Calculated properties

When Sc$_2$SbN [P4/nmm] is calculated with DFT (r2SCAN), the average QTAIM charge of Sc is 1.74 e, the average QTAIM charge of Sb is -1.60 e and the average QTAIM charge of N is -1.87 e.
We ran hybrid DFT (HSE06) on CsRbOsO$_4$ [C2] and found that its ΔE relative to the I$\bar{4}$ ordered structure (100% unlike pairs) is -0.282 meV/atom.
When Fr$_2$RbMnO$_4$ [Imm2] is calculated with r2SCAN+U shifted to the HSE06 gap, the n (E ∥ a, λ = 589 nm) is 1.85, the real part of the refractive index for E ∥ b at 589 nm is 1.86 and the n$_c$(589 nm) is 1.86.
When Pd$_2$AgZn [Fm$\bar{3}$m] (under 4 GPa) is calculated with DFT (r2SCAN) (remark: without LO-TO splitting), the ω$_{max}$(Γ) is 207 cm-1.
When an As self-interstitial in InAsS$_3$ [Pnma] is calculated with r2SCAN+rVV10 with HSE06 band edges, the ZPL energy for hole capture by the +1 charge state is 1.44 eV, the reorganization energy for hole capture by the q = +1 defect is 0.40 eV, the average phonon energy ⟨ħω⟩ for hole trapping at a defect of charge +1 is 17 meV, the lower bound on the Huang–Rhys factor S for hole capture in charge state +1 is 22.9, the classical NMP hole-capture barrier (initial charge state +1) is 0.69 eV and the photoluminescence peak energy for radiative recombination of a valence-band hole with the defect in charge state +1 is 1.04 eV.
When P63/mmc Hf3Al3C5(0001) on I41md NbAs(001) is calculated with r2SCAN+rVV10, the shortest interatomic distance across the interface is 2.60 Å.
We ran r2SCAN with spin–orbit coupling on valence-band holes in Ca$_2$Hf$_3$O$_8$ [C2/m] and found that its Seebeck coefficient (1e+18 cm⁻³ doping, 300 K) is 747 μV K⁻¹, its Seebeck coefficient (1e+19 cm⁻³ doping, 300 K) is 548 μV K⁻¹, its Seebeck coefficient (1e+20 cm⁻³ doping, 300 K) is 351 μV K⁻¹ and its Seebeck coefficient (1e+21 cm⁻³ doping, 300 K) is 161 μV K⁻¹.
We ran r2SCAN+rVV10 shifted to the HSE06 gap on Ni$_2$PtS$_6$ [C2/m] and found that its n(0) is 4.14, its high-frequency dielectric constant is 17.1, its index of refraction at 589 nm is 4.20, its optical anisotropy Δn in the long-wavelength limit is 0.899, its refractive-index anisotropy at 589 nm is 1.771 and its direct absorption edge (α = 1 μm⁻¹) is 0.90 eV.